| Crystal | Space group | Method | Result |
|---|---|---|---|
| Cr4In | I4/m, tetragonal | vdW-DF3-opt1 | cell volume 128.7 Å³; number of atoms in the cell 10; volume per atom 12.87 Å³ |
| NiCu2Al3 | P4/mmm, tetragonal | DFT-PBEsol | cell volume (Z = 1) 74.81 Å³ |
| RbTi3N4 | R-3m | DFT-r2SCAN | cell volume (hexagonal axes, 24 atoms) 277.4 Å³ |
| Sr4Ti3O10 | I4/mmm, tetragonal | DFT-PBE | cell volume 438.6 Å³; number of formula units Z 2; volume per atom 12.90 Å³ |